At the r²SCAN+rVV10 level, trigonal chromium(III) chloride in P3_212, trigonal (remark: another spin order may be lower) shows a magnetic moment of 3.0 μB/formula unit.
According to r²SCAN, rhombohedral CrNiSi2 in R3, rhombohedral has a net magnetic moment of 0.00 μB per formula unit.
According to r²SCAN, tetragonal Mn4Ru2Al3Ga3 in I4/mmm, tetragonal (remark: another spin order may be lower) has a total magnetic moment per formula unit of 12.72 Bohr magnetons.
According to r²SCAN, tetragonal Fe2Ni3Cu in P4/mmm, tetragonal (remark: another spin order may be lower) has a net magnetic moment of 7.36 μB per formula unit.